First-principles data

compound	space group	case	theory	remark	result
C<sub>6</sub>H<sub>28</sub>As<sub>4</sub>N<sub>2</sub>O<sub>20</sub>Zn<sub>4</sub>	P-1, no. 2	-	r²SCAN+rVV10	-	energy above the hull (EAH) 102 meV atom⁻¹; E<sub>coh</sub> per atom 3.98 eV atom⁻¹; mass per unit volume 3.00 g cm⁻³
LiYSiO<sub>4</sub>	P2<sub>1</sub>/c, no. 14	-	r²SCAN shifted to the HSE06 gap	-	n<sub>∞</sub> 1.70; electronic part of the relative permittivity (ε<sub>el</sub>) 2.89; refractive index at a wavelength of 589 nm 1.72; long-wavelength birefringence 0.025; optical birefringence at 589 nm 0.027; Abbe number V<sub>d</sub> 64
CaAu<sub>6</sub>Si<sub>2</sub>	P4/mmm, no. 123	-	r²SCAN	-	mass per unit volume 12.85 g cm⁻³; energy relative to competing phases 2 meV atom⁻¹; E<sub>coh</sub> per atom 3.87 eV atom⁻¹; total DOS at the Fermi energy 0.28 per eV per atom
Ga<sub>3</sub>AlN<sub>4</sub>	Pm, no. 6	-	r²SCAN	-	high-frequency edge of the phonon DOS 798 cm^-1; ω<sub>LO</sub>,max at Γ 798 cm^-1; DOS-weighted average phonon frequency ω<sub>av</sub> 448 cm^-1; Debye temperature Θ<sub>D</sub> based on the mean phonon frequency ⟨ω⟩ 860 K; width of the widest forbidden frequency range between phonon bands 60 cm^-1; ZPE 83.3 meV atom⁻¹
Rb<sub>2</sub>BaO<sub>2</sub>	P2<sub>1</sub>/c, no. 14	-	Boltzmann equation in r²SCAN	-	mode-averaged phonon linewidth normalized by frequency at 300 K with the r2SCAN meta-GGA 10.0 %
PtSTe/MoSSe heterobilayer	-	-	r²SCAN+rVV10 with HSE06 band edges	this method failed a lab check: barrier for holes	barrier height for holes going from MoSSe to PtSTe -0.577 eV
In<sub>6</sub>NSb<sub>2</sub>PAs<sub>2</sub>	Cm, no. 8	+1.2% biaxial strain in the (001) plane	r²SCAN	-	cell volume per atom 28 Å3/atom
LaCu<sub>2</sub>Sn	P6<sub>3</sub>/mmc, no. 194	-	r²SCAN	-	absorption cross section per unit volume of a small sphere in water from 400 to 700 nm 15 μm²/μm³; absorption cross section per unit volume of a small sphere in water from 700 to 1350 nm 7.5 μm²/μm³
Ba<sub>2</sub>Ir<sub>4</sub>In<sub>3</sub>Ga	P-4m2, no. 115	-	TM	-	cell volume per atom 22 Å3/atom
CeRuIn	C2/m	-	r²SCAN	-	ΔE<sub>f</sub> -0.6 eV atom⁻¹
TiWC<sub>2</sub>	P4/mmm, no. 123	-	r²SCAN	-	G 228 GPa; Young's modulus of elasticity 557 GPa
Ge<sub>2</sub>SeS	P2<sub>1</sub>/m, no. 11	F<sub>Se</sub> defect	r²SCAN+rVV10 with HSE06 band edges	-	(+/-) thermodynamic transition level above the valence band edge 0.94 eV; (+/-) thermodynamic transition level below the conduction band edge 0.60 eV